Calculated properties

| Crystal | Space group | Functional | Remark | Result |
|---|---|---|---|---|
| rhombohedral In<sub>3</sub>B<sub>3</sub>AlAs<sub>7</sub> | R3m | r²SCAN | - | unit cell volume (hexagonal axes) 888.0 Å³; number of atoms in the cell 42; volume per atom 21.14 Å³ |
| monoclinic Ga<sub>2</sub>AlLa<sub>3</sub>Sr<sub>3</sub>Si<sub>3</sub> | C2 | HSE06 | - | unit cell volume (Z = 2) 679.2 Å³ |
| orthorhombic Cu<sub>3</sub>NiCo | Imm2 | SevenNet-0 (machine-learned potential) | - | unit cell volume 113.2 Å³; number of formula units Z 2 |
| CuC2N8·H2O | C2/c | r²SCAN | - | unit cell volume 581.3 Å³; number of atoms in the cell 56 |
| hexagonal SnCuCa | P-62m | r²SCAN | - | unit cell volume (9 atoms) 195.1 Å³; volume per atom 21.68 Å³ |
| rhombohedral SnHg<sub>4</sub>Se<sub>2</sub>Te<sub>3</sub> | R3m | GGA-PBEsol | - | unit cell volume (hexagonal axes, 30 atoms) 781.0 Å³ |
| Hg2MgSeTe2 | Cm | r²SCAN | - | unit cell volume (12 atoms) 392.1 Å³ |
| monoclinic Pb<sub>3</sub>GeTeSSe<sub>2</sub> | C2/m | r²SCAN | - | unit cell volume (32 atoms) 900.0 Å³ |
| 1T-ZrS<sub>2</sub> | - | r2SCAN+rVV10 | - | unit cell volume 68.55 Å³; number of atoms in the cell 3 |
| cubic InB<sub>3</sub>N<sub>4</sub> | P-43m | GFN1-xTB (tight binding) | - | unit cell volume 65.62 Å³; number of formula units Z 1 |
| monoclinic Ni<sub>8</sub>Co<sub>4</sub>Fe | C2/m | GGA-PBEsol | - | unit cell volume 271.7 Å³; number of formula units Z 2 |
| Ba3CaSn2Bi2 | Fmmm | PET-OMat-S (machine-learned potential) | - | unit cell volume 1171 Å³; number of formula units Z 4 |
| SrPdSb | P63/mmc | r2SCAN+rVV10 | - | unit cell volume (6 atoms) 162.7 Å³ |
| ReO3-type ZrCaF<sub>6</sub> | - | GGA-PBEsol | - | unit cell volume 616.5 Å³; number of atoms in the cell 32; volume per atom 19.26 Å³ |
| orthorhombic Co<sub>2</sub>W | Immm | GGA-PBEsol | - | unit cell volume 71.09 Å³; number of atoms in the cell 6 |
| γ-WAg<sub>2</sub>O<sub>4</sub> | - | HSEsol | - | unit cell volume (56 atoms) 799.1 Å³; volume per atom 14.27 Å³ |
| hexagonal Cu<sub>4</sub>BaSi | P-6m2 | r²SCAN | - | unit cell volume 101.9 Å³; number of formula units Z 1 |
| cubic Laves phase Zn<sub>2</sub>Hf | - | CHGNet 0.3.0 (machine-learned potential) | - | unit cell volume 398.4 Å³; number of atoms in the cell 24 |
| B2 AgY | - | SCAN | - | unit cell volume 46.94 Å³; number of formula units Z 1 |
| orthorhombic GaMg<sub>2</sub>PN<sub>4</sub> | Pmn2<sub>1</sub> | r2SCAN+D3(BJ)-ATM | - | unit cell volume (16 atoms) 174.3 Å³ |
| hexagonal CrS | P6<sub>3</sub>/mmc | LDA | not the ground state; doubtful: it relaxed to a cell whose proportions differ from the given one's by over 8% | unit cell volume 47.62 Å³; number of atoms in the cell 4 |
| monoclinic NbYO<sub>4</sub> | C2/m | r²SCAN | - | unit cell volume (Z = 4) 367.1 Å³ |
| zinc-blende MgO | - | r²SCAN | - | unit cell volume 95.08 Å³; number of formula units Z 4; volume per atom 11.89 Å³ |
| cerussite (PbCO3) | Pnma | rev-vdW-DF2 | - | unit cell volume 271.4 Å³; number of formula units Z 4; volume per atom 13.57 Å³ |